Crystal  Symmetry  Method  Elastic stiffness C11 [GPa]  Elastic stiffness C12 [GPa]  Elastic stiffness C13 [GPa]  Elastic stiffness C33 [GPa]  Elastic stiffness C44 [GPa]  Elastic stiffness C15 [GPa]
SrMnIrO6  P312  r2SCAN+U and HSE06  223  107  66.8  118  43.3  -16.5